Q: What does r2SCAN+rVV10 give for KAg₂LaCl₆ (R3)?
A: The electric field gradient V_zz at K is 0.88 ×10²¹ V/m², the EFG asymmetry parameter η at the K site is 0.00, the magnitude of the K quadrupole coupling constant is 1.28 MHz, the highest-frequency K NQR line is 0.641 MHz, the electric field gradient V_zz at La is 2.02 ×10²¹ V/m² and the EFG asymmetry parameter η at the La site is 0.00.

Task: estimate the HSE06 result for Zr on the Lu site (Zr_{Lu}) in Fr₃Lu(PO₄)₂ (P3̄m1).
Answer: (+/0) thermodynamic transition level above the valence band edge 4.85 eV and (+/0) thermodynamic transition level below the conduction band edge 1.23 eV

Q: What does r2SCAN+rVV10 shifted to the HSE06 gap give for TlInThCl₆ (P3̄1c)?
A: The absorption threshold for vertical transitions at α = 1 μm⁻¹ is 4.70 eV, the calculated absorption onset relative to the band gap is 0.19 eV, the absorption threshold for vertical transitions at α = 10 μm⁻¹ is 4.93 eV, the linear absorption coefficient (direct transitions, 589 nm) is 0.00 per μm and the ideal solar cell efficiency for a 0.5 μm thick absorber with direct absorption only is 0.0 %.

Q: What does r2SCAN give for Sr₂IrPt₃In₄ (P4̄m2) (at 1.5 GPa)?
A: The density of electronic states g(E) within roughly 0.2 eV on either side of the Fermi level is 0.448 states/eV per atom.

Task: estimate the r2SCAN result for MoB4 (P63/mmc).
Answer: density of electronic states g(E) within roughly 0.2 eV on either side of the Fermi level 0.125 states/eV per atom, Hill-averaged shear modulus G_H 225.5 GPa, Hill Young's modulus E_H 536.9 GPa, C11 538.8 GPa, C12 117.1 GPa and C13 105.4 GPa

Q: What does r2SCAN give for orthorhombic LaGaO₃ (Pnma)?
A: The lattice thermal conductivity along the most conductive direction at room temperature (BTE, r2SCAN) is 5.45 W m⁻¹ K⁻¹.

Q: What does r2SCAN give for Cu2AgAl (Pmmn)?
A: The reflection dip wavelength λ_dip is 450 nm and the dip reflectivity R_dip is 30 %.

Task: estimate the r2SCAN+rVV10 with HSE06 band edges result for a TaB₂ (0001)/ZrOS (110) stack (remark: this method failed a lab check: a barrier's change between two metals on one substrate).
Answer: electron barrier height 0.63 eV and hole barrier height 2.85 eV

Q: What does r2SCAN give for Cu₃TiTe₂S₂ (Cmm2)?
A: The electric field gradient V_zz at Ti is 0.91 ×10²¹ V/m², the EFG asymmetry parameter η at the Ti site is 0.00, the magnitude of the Ti quadrupole coupling constant is 5.46 MHz, the highest-frequency Ti NQR line is 1.17 MHz, the electric field gradient V_zz at Te is 26.5 ×10²¹ V/m² and the EFG asymmetry parameter η at the Te site is 0.82.

Q: What does WC give for LiAlS2 (I-42d)?
A: The C44 is 32.16 GPa, the isotropic Poisson ratio (VRH) is 0.315, the speed of sound (longitudinal, polycrystalline) is 5.988 km s⁻¹, the transverse sound velocity v_t of the polycrystalline aggregate is 3.113 km s⁻¹ and the Θ_D (elastic) is 382.9 K.

Q: What does r2SCAN give for HfNi₄Si₂ (P4₂/mnm)?
A: The C_abs/V of a small sphere in water (400–700 nm) is 21 μm²/μm³ and the C_abs/V of a small sphere in water (700–1350 nm) is 4.8 μm²/μm³.

Task: estimate the r2SCAN result for stannite Cu₂ZnSiS₄.
Answer: vibrational free energy at 50 K 44 meV atom⁻¹, vibrational free energy at 100 K 41 meV atom⁻¹, vibrational free energy at 200 K 26 meV atom⁻¹, vibrational free energy at 298 K 2 meV atom⁻¹, vibrational free energy at 600 K -114 meV atom⁻¹ and vibrational free energy at 1000 K -324 meV atom⁻¹

Q: What does r2SCAN give for In₃BiSb₄O₁₂ (P1) (remark: doubtful: the cell and its end members may not have kept one structure)?
A: The energy of mixing ΔE_mix (reference states: BiSbO₃ and InSbO₃, both in space group Pna21) is 16.75 meV atom⁻¹.

In the lab, AlP (F-43m) shows an electronic permittivity of 7.5 (300 K).
Task: estimate the r2SCAN result for zinc-blende AlP (F-43m).
Answer: r2SCAN high-frequency relative permittivity 7.32

Task: estimate the r2SCAN+rVV10 result for ZnMnAl4Se8 (P-4).
Answer: elastic stiffness C11 63.5 GPa, elastic stiffness C12 30.4 GPa, elastic stiffness C13 36.7 GPa, elastic stiffness C33 67.1 GPa, elastic stiffness C44 36.2 GPa and elastic stiffness C66 32.4 GPa

Q: What does r2SCAN+rVV10 give for Tl₂PbZrSe₄ (C2/c)?
A: The hole effective mass at 6° from the normal to the bc plane is 0.20 m_e, the m_h* (∥ b) is 0.39 m_e and the valence-band hole effective mass at an angle of 6° to c is 0.49 m_e.

Task: estimate the PBEsol result for the (211) surface plane of Ti₆AuIn (Pm3̄).
Answer: E_surf 2.1 J m-2

Task: estimate the r2SCAN result for CuSn₂S₄ (Fd3̄m).
Answer: electric field gradient V_zz at Cu 0.00 ×10²¹ V/m², electric field gradient V_zz at Sn -0.95 ×10²¹ V/m², EFG asymmetry parameter η at the Sn site 0.00, electric field gradient V_zz at S 1.61 ×10²¹ V/m², EFG asymmetry parameter η at the S site 0.00 and magnitude of the S quadrupole coupling constant 2.71 MHz

Q: What does HSE06 give for Na2ZnSnSe4 (I-42m)?
A: The m_e* is 0.21 m_e.

Task: estimate the r2SCAN result for Mg₁₄CuGa (P6̄m2).
Answer: bulk modulus K 44 GPa

Q: What does r2SCAN+rVV10 with HSE06 band edges give for an As-on-P antisite (As_{P}) in In₄As₃P (P4̄3m) (in the growth that favours it most)?
A: The formation energy E_f of the defect with charge 0 for a Fermi level at the top of the valence band is 0.00 eV.

Q: What does r2SCAN shifted to the HSE06 gap give for Na₃PuV₂S₆ (C2/m)?
A: The absorption threshold for vertical transitions at α = 10 μm⁻¹ is 1.10 eV and the ideal solar cell efficiency for a 0.5 μm thick absorber with direct absorption only is 24.8 %.

Q: What does r2SCAN with HSE06 band edges give for interstitial Li in PdSe (P42/mbc) (in the growth that favours it most)?
A: The defect formation energy at mid-gap is 0.20 eV.

Q: What does r2SCAN give for NpCr₂Ge₂ (Immm)?
A: The n(Np 6d) per atom summed over filled states is 2.4, the neptunium 6d band centre (filled states only, Fermi level at zero) is -2.90 eV, the n(Np 5f) per atom summed over filled states is 4.1, the neptunium 5f band centre (filled states only, Fermi level at zero) is -0.83 eV, the n(Cr 3d) per atom summed over filled states is 5.0 and the chromium 3d band centre (filled states only, Fermi level at zero) is -1.88 eV.

Task: estimate the r2SCAN result for Pt3In2Sb (Cmcm).
Answer: r2SCAN resistivity of a square wire of width 8 nm at room temperature 27.7 uOhm cm

Task: estimate the r2SCAN+rVV10 result for Rb₆AuI₃Br₂ (C2/m).
Answer: rubidium phonon band centre 70 cm-1, gold phonon band centre 39 cm-1, iodine phonon band centre 57 cm-1 and bromine phonon band centre 71 cm-1

Q: What does r2SCAN+rVV10 with HSE06 band edges give for Pm-3m TiRu(110) on I-43d Bi4Si3O12(110) (remark: this method failed a lab check: a barrier's change between two metals on one substrate)?
A: The electron barrier height is 2.00 eV and the hole barrier height is 2.83 eV.

Q: What does PBEsol+SOC give for SmCo₃B₂ (P6/mmm) (-3.6% uniaxial strain along [0001], other dimensions held)?
A: The calculated energy band gap is 0.0 eV.

Q: What does r2SCAN give for Na₂Li₂MgZnTe₄ (Cm)?
A: The m_e* is 0.20 m_e.

Q: What does r2SCAN give for CrNi₁₂Al₃ (P4/mmm)?
A: The magnetic moment at the Cr site is -2.30 μ_B.

Q: What does HSE06 with r2SCAN's spin-orbit shift give for Bi2Te2S on ZrNCl?
A: The calculated band gap E_g of ZrNCl is 2.88 eV.

Q: What does HSE06 give for Ta3C2Si (P63/mmc)?
A: The calculated energy band gap is 0.0 eV.